Computed values

trigonal La₃Ag₂Al (P-3m1); r²SCAN; hull distance: 38 meV atom⁻¹; cohesive energy: 3.82 eV/atom; total density of states (TDOS) at EF: 0.89 per eV per atom; unenhanced Sommerfeld coefficient γ: 12.54 mJ/(mol K²); density: 6.52 g/cm3
monoclinic HfV₂Pd₈ (C2/m); r²SCAN; hull distance: 59 meV atom⁻¹; cohesive energy: 4.86 eV/atom; total density of states (TDOS) at EF: 0.70 per eV per atom; unenhanced Sommerfeld coefficient γ: 18.0 mJ/(mol K²); density: 11.28 g/cm3; formation energy with SOC: -0.447 eV/atom